[r2SCAN] CoMn3Si4 in R3: largest local moment = 2.11 μB, magnetic polarization J = 0.79 T, absolute spin polarisation at the Fermi level = 58 %, energy of the lowest non-ferromagnetic order relative to the ferromagnetic state = 34.2 meV per magnetic atom
[r2SCAN] Pd5Sb in C2/m: interband ε2 averaged over 800–2500 nm = 48
[r2SCAN] SnPd2Sr2 in Fdd2: real part ε1 of the complex permittivity for 633 nm light = -6.4, imaginary dielectric function ε2(633 nm) = 15
[r2SCAN+rVV10] C13H9ClOS in P21: unsigned quadrupole coupling constant (QCC) of S = 26.0 MHz, highest S NQR frequency = 13.2 MHz, Cl-site Vzz = 34.3 ×10²¹ V/m², quadrupole asymmetry parameter for chlorine = 0.13, unsigned quadrupole coupling constant (QCC) of Cl = 67.7 MHz, highest Cl NQR frequency = 33.9 MHz
[r2SCAN+U] Rb3FeO3 in C2/m: magnetization M = 0.00 μ_B/atom
[r2SCAN+rVV10 with HSE06 band edges] hexagonal BN (0001) with a hexagonal InGaO3 (0001) overlayer: barrier height for holes going from InGaO3 to BN = -2.79 eV, barrier height for electrons going from BN to InGaO3 = -5.01 eV
[r2SCAN with HSE06 band edges] anhydrite (calcium sulfate), substitutional Li on the Ca site, in the growth that favours it most (remark: further charges may be stable): formation energy at the VBM for charge state 0 = 1.49 eV, formation energy at the VBM for charge state -1 = 3.28 eV
[r2SCAN] Ni9YSr2 in R-3m: Drude plasma energy ħΩ_p = 2.81 eV, RMS Fermi velocity = 2.67 ×10⁵ m/s, ρλ = 18.2 ×10⁻¹⁶ Ω m², min. plasma freq. = 2.23 eV, maximum plasma frequency = 3.06 eV, product of resistivity and electron mean free path along the most favourable axis = 15.9 ×10⁻¹⁶ Ω m²
[r2SCAN+U] NiSr2F6 in P42/mnm: unsigned quadrupole coupling constant (QCC) of Ni = 3.29 MHz, highest Ni NQR frequency = 1.66 MHz
[r2SCAN] NpCrOS2 in C2/m: magnetization M = 0.80 μ_B/atom
[r2SCAN+rVV10] Ba2As2Se5 in P21: enthalpy of formation = -1.22 eV/atom
[r2SCAN+U] CrAgOF4 in P-1: local magnetic moment on Ag = -0.48 μB, local magnetic moment on Cr = 1.71 μB, local magnetic moment on O = -0.38 μB
[r2SCAN with HSE06 band edges] TiCu2Se3 in C2/m, substitutional Nb on the Ti site, in the growth that favours it most (remark: further charges may be stable): defect formation energy at mid-gap = 0.80 eV
[r2SCAN] GaFeO4 in P21/c: mean atomic volume = 9.4 Å^3/atom
[r2SCAN with spin–orbit coupling] Mn in Cmcm: E_MCA = 0.080 meV per magnetic atom
[r2SCAN+rVV10] cubic LaH2 (111)/tetragonal TiAl3 (101) interface: work of separation W_sep = 2.10 J m-2, shortest film–substrate distance = 1.88 angstrom, work function of LaH2 minus that of TiAl3 = -1.88 eV
[PBEsol] InAgCa2 in Fm-3m: lowest zone-center optical phonon frequency (negative if imaginary) = 56.38 1/cm, total EPC strength λ = 0.436, electronic mean free path ℓ at 300 K = 6.642 nm
[optB86b-vdW] NiSrTeO6 in P312, neutral H interstitial, 27-atom cell: calculated energy of the lowest unoccupied state relative to the highest occupied state = 0.359 eV
[r2SCAN+U+rVV10] VSnF4 in C2/m (remark: the magnetic order is undecided): magnetization M = 0.38 μ_B/atom
[r2SCAN] Nb2MnFe3 in R-3m: average Bader charge of Nb = 0.78 e, average Bader charge of Mn = -0.18 e, average Bader charge of Fe = -0.46 e
[r2SCAN] Ga2Ir2Ca in P4/nmm: mean atomic volume = 18.2 Å^3/atom
[r2SCAN] FeZrAs in Pnma: magnetization M = 0.00 μ_B/atom
[r2SCAN with HSE06 band edges] Ba2Cu2Cd2S5 in C2/m, Li on Cd's site, in the growth that favours it most (remark: further charges may be stable): formation energy at the VBM for charge state +1 = 1.03 eV, formation energy at the VBM for charge state 0 = 0.54 eV, formation energy at the VBM for charge state -1 = 0.85 eV
[r2SCAN+U] Mn2CaO6 in C2/m: 11 component of the elastic stiffness tensor in Voigt notation = 232 GPa, 12 component of the elastic stiffness tensor in Voigt notation = 104 GPa, 13 component of the elastic stiffness tensor in Voigt notation = 67.8 GPa, 22 component of the elastic stiffness tensor in Voigt notation = 222 GPa, 23 component of the elastic stiffness tensor in Voigt notation = 80.1 GPa, 33 component of the elastic stiffness tensor in Voigt notation = 142 GPa